Computed values

r²SCAN+rVV10 predicts that K2GaAlTe4 (space group I-42m) has a total magnetic moment per atom of 0.0 Bohr magnetons per atom. DFT-r2SCAN predicts that RbPtWO6 (rubidium platinum tungsten oxide) (space group Imma) has a total magnetic moment per atom of 0.1 Bohr magnetons per atom.